First-principles data

We ran r²SCAN on Ca2La2In2N [#141] and found that its elastic constant C11 is 110 GPa, its elastic constant C12 is 30.1 GPa, its elastic constant C13 is 32.4 GPa, its elastic constant C33 is 80.7 GPa, its elastic constant C44 is 38.6 GPa and its elastic constant C66 is 31.3 GPa.

When ScV2O6 [Cm] is calculated with r2SCAN+U, the elastic constant C46 is -24.2 GPa.

We ran r²SCAN on Ti4SbN2S [#187] and found that its elastic constant C11 is 274 GPa, its elastic constant C12 is 137 GPa, its elastic constant C13 is 109 GPa, its elastic constant C33 is 291 GPa and its elastic constant C44 is 115 GPa.

When C13H13N3O2 [#4] is calculated with r2SCAN+rVV10, the elastic constant C44 is 9.4 GPa, the elastic constant C55 is 5.5 GPa, the elastic constant C66 is 3.9 GPa, the elastic constant C15 is 2.2 GPa, the elastic constant C25 is -0.5 GPa and the elastic constant C35 is 2.6 GPa.

When Zr2GaAl5 [#55] is calculated with r²SCAN, the elastic constant C11 is 203 GPa, the elastic constant C12 is 55.3 GPa, the elastic constant C13 is 71.8 GPa, the elastic constant C22 is 202 GPa, the elastic constant C23 is 72.5 GPa and the elastic constant C33 is 191 GPa.

We ran r²SCAN on YZnF5 [#15] and found that its elastic constant C11 is 210 GPa, its elastic constant C12 is 49.7 GPa, its elastic constant C13 is 72.5 GPa, its elastic constant C22 is 141 GPa, its elastic constant C23 is 76.0 GPa and its elastic constant C33 is 138 GPa.

When LuRu2Si2 [I4/mmm] is calculated with r²SCAN, the elastic constant C11 is 290 GPa, the elastic constant C12 is 130 GPa, the elastic constant C13 is 111 GPa, the elastic constant C33 is 259 GPa, the elastic constant C44 is 71.1 GPa and the elastic constant C66 is 126 GPa.

We ran r²SCAN on Ag2TeO4 [#55] and found that its elastic constant C44 is 13.2 GPa, its elastic constant C55 is 6.3 GPa and its elastic constant C66 is 16.1 GPa.

We ran r2SCAN+rVV10 on C9H9F3N2O3S [#4] and found that its elastic constant C11 is 18.1 GPa, its elastic constant C12 is 16.4 GPa, its elastic constant C13 is 11.6 GPa, its elastic constant C22 is 22.4 GPa, its elastic constant C23 is 13.8 GPa and its elastic constant C33 is 27.3 GPa.

When In2GeS4 [#62] is calculated with r²SCAN, the elastic constant C44 is 25.9 GPa, the elastic constant C55 is 17.8 GPa and the elastic constant C66 is 21.9 GPa.

When ZnMnIn4S8 [#8] is calculated with r2SCAN+rVV10, the elastic constant C44 is 27.9 GPa, the elastic constant C55 is 13.7 GPa, the elastic constant C66 is 12.0 GPa, the elastic constant C15 is 0.9 GPa, the elastic constant C25 is 1.6 GPa and the elastic constant C35 is -7.9 GPa.

When MnCoSi2 [#123] is calculated with r²SCAN, the elastic constant C11 is 419 GPa, the elastic constant C12 is 187 GPa, the elastic constant C13 is 156 GPa, the elastic constant C33 is 441 GPa, the elastic constant C44 is 108 GPa and the elastic constant C66 is 171 GPa.

When KBC9N3F5 [#14] is calculated with r²SCAN, the elastic constant C44 is 3.1 GPa, the elastic constant C55 is 5.2 GPa, the elastic constant C66 is 4.1 GPa, the elastic constant C15 is 3.1 GPa, the elastic constant C25 is 1.0 GPa and the elastic constant C35 is 0.5 GPa.

We ran r²SCAN on Sc2Rh3Zn2 [#12] and found that its elastic constant C44 is 37.9 GPa, its elastic constant C55 is 45.2 GPa, its elastic constant C66 is 48.1 GPa, its elastic constant C15 is 27.9 GPa, its elastic constant C25 is 15.5 GPa and its elastic constant C35 is 18.5 GPa.

We ran r2SCAN+rVV10 on Rb2SiAs2 [Ibam] and found that its elastic constant C44 is 1.9 GPa, its elastic constant C55 is 11.1 GPa and its elastic constant C66 is 7.7 GPa.

We ran r2SCAN+rVV10 and r2SCAN on AgCd2InS4 [Cm] and found that its elastic constant C46 is -0.5 GPa.

We ran r²SCAN on Mg2PdZn6 [#12] and found that its elastic constant C44 is 7.7 GPa, its elastic constant C55 is 40.3 GPa, its elastic constant C66 is 39.2 GPa, its elastic constant C15 is 9.8 GPa, its elastic constant C25 is -2.6 GPa and its elastic constant C35 is 10.3 GPa.

We ran r2SCAN+U on Ba2Co3F10 [#12] and found that its elastic constant C44 is 34.4 GPa, its elastic constant C55 is 27.4 GPa, its elastic constant C66 is 32.3 GPa, its elastic constant C15 is -3.2 GPa, its elastic constant C25 is 2.3 GPa and its elastic constant C35 is 6.8 GPa.

We ran r²SCAN on HfMn2 [#194] and found that its elastic constant C11 is 217 GPa, its elastic constant C12 is 32.8 GPa, its elastic constant C13 is 28.3 GPa, its elastic constant C33 is 224 GPa and its elastic constant C44 is 86.5 GPa.

We ran r2SCAN+rVV10 on Ba8PtN2 [#12] and found that its elastic constant C11 is 13.4 GPa, its elastic constant C12 is 7.4 GPa, its elastic constant C13 is 5.4 GPa, its elastic constant C22 is 9.7 GPa, its elastic constant C23 is 5.2 GPa and its elastic constant C33 is 16.8 GPa.

When SrCa2Ge4 [#71] is calculated with r²SCAN, the elastic constant C44 is 29.2 GPa, the elastic constant C55 is 24.0 GPa and the elastic constant C66 is 42.3 GPa.

When CaCrO4 [#63] is calculated with r²SCAN, the elastic constant C44 is 35.7 GPa, the elastic constant C55 is 8.3 GPa and the elastic constant C66 is 19.6 GPa.

When La3NiGa [C2/m] is calculated with r²SCAN, the elastic constant C44 is 8.2 GPa, the elastic constant C55 is 16.2 GPa, the elastic constant C66 is 14.1 GPa, the elastic constant C15 is -2.5 GPa, the elastic constant C25 is 1.6 GPa and the elastic constant C35 is 6.8 GPa.

When Zr2Mn2Sn [#65] is calculated with r²SCAN, the elastic constant C11 is 108 GPa, the elastic constant C12 is 58.9 GPa, the elastic constant C13 is 77.3 GPa, the elastic constant C22 is 177 GPa, the elastic constant C23 is 68.7 GPa and the elastic constant C33 is 145 GPa.